At the r2SCAN+U level, cubic Ca3Mn2V3O12 (Ia-3d) shows a density of states at the Fermi energy of 0.30 per eV per atom.